MS0 run on Ti3Nb3Ta2C6 in Pm finished: calculated band gap = 0.00 eV
HSE06 run on Cs2MnCl2F2 in I4/mmm finished: calculated band gap = 5.79 eV
DD-r2SCANH with spin-orbit coupling run on scheelite-type silver(I) perrhenate finished: calculated band gap = 4.04 eV
OFR2 run on L10 CoPt in P4/mmm, +1.5% biaxial strain in the (001) plane finished: calculated band gap = 0.00 eV; vs observed: unstrained CoPt (phase not stated): band gap = 0 eV (metallic, no gap)
HSE06+D3(BJ) run on SiCP2 in #31 (remark: doubtful) finished: calculated band gap = 0.28 eV
HSE06 run on Rb6AtCl5 in #12 finished: calculated band gap = 4.97 eV
HSE06 run on YGaTeO6 in #163 finished: calculated band gap = 5.37 eV
HSE06 run on Sr2Ni6Sn in #12 finished: calculated band gap = 0.00 eV